formula, space group, system, method, remark, result
Pb₄KS₅, C2/m, -, r²SCAN+rVV10, -, average volume per atom 26 Å^3/atom
Co₃RuW₂, R3̄m, using the Nb₂RuCo₃ cell parameters, DFT-PBEsol, -, calculated bandgap 0.0 eV
CsCr(SO4)2, P-3, -, DFT-HSE06, -, size of the largest magnetic moment inside any chromium atomic sphere 2.47 μB
PbCaLi₂Br₆, R3, -, PET-OMAD-S (machine-learned potential), -, lowest optical-branch frequency at the BZ center (negative for an imaginary mode) 49.94 cm-1
Sr2NF, I41/amd, -, DFT-r2SCAN, -, electric field gradient V_zz at Sr -13.9 ×10²¹ V/m²; Sr quadrupolar asymmetry parameter η_Q 0.62; abs(C_Q) for Sr 102 MHz; highest ν_NQR(Sr) 16.5 MHz; electric field gradient V_zz at N -1.04 ×10²¹ V/m²; N quadrupolar asymmetry parameter η_Q 0.00
NiRu₃Zr₂Si₂Ge, Amm2, -, BEEF-vdW, -, density of states within about 0.2 eV of the Fermi energy 0.668 states/eV per atom
Al₅Ta₂Ge₅, Cmcm, -, DFT-r2SCAN, -, Fermi-level density of states g(E_F) in the presence of SOC 0.19 per eV per atom
Sn₃AuSe₂, I4/mmm, -, r²SCAN+rVV10, "metallic, and in good metals electrons carry most of the heat", Pugh's ratio B/G 2.45; longitudinal sound velocity v_L 3.52 km s⁻¹; transverse wave speed c_T 1.81 km s⁻¹; v_m 2.03 km s⁻¹; characteristic Debye temperature Θ 207 K; minimum lattice thermal conductivity 0.47 W/m-K
Sc₂ZnS₄ thiospinel, -, 600 K, DFT-r2SCAN, -, frequency at 50% cumulative lattice thermal conductivity for 100 nm grains 68 cm-1; frequency at 90% cumulative lattice thermal conductivity for 100 nm grains 169 cm-1
SnHgAg₂Te₃S, Cm, "point defect Fe_Sn, in the growth limit that most favours this defect", r²SCAN+rVV10 with HSE06 band edges, further charges may be stable, formation energy for E_F in the middle of the band gap 1.08 eV
Pb₂CaBr₆, R3̄m, -, r²SCAN+rVV10, -, unit cell dimension a 4.336 Å; c lattice constant 56.61 Å; density ρ 5.048 g cm⁻³; mean nearest-neighbour distance 2.995 Å
Zn2Sn2Sb3P, C2, -, r²SCAN + spin-orbit coupling, "The undoped crystal's own electrons and holes change the coefficient by 10 μV/K or more up to 10¹⁹ per cm³ at 600 K and up to 10¹⁹ at 900 K, and the second set's often at heavier doping and lower temperature too. Those values, of which some even have their sign reversed, hang on the gap, and on giving electrons and holes the same relaxation time. r2SCAN usually makes a gap too narrow. HSE06 gives these bands a gap of 0.55 eV", intrinsic thermopower along the most conductive direction at 300 K 11 μV K⁻¹; intrinsic thermopower along the most conductive direction at 600 K -34 μV K⁻¹; intrinsic thermopower along the most conductive direction at 900 K -41 μV K⁻¹; intrinsic S at T = 300 K along the principal axis with the second-largest σ -194 μV K⁻¹; intrinsic S at T = 600 K along the principal axis with the second-largest σ -127 μV K⁻¹; intrinsic S at T = 900 K along the principal axis with the second-largest σ -100 μV K⁻¹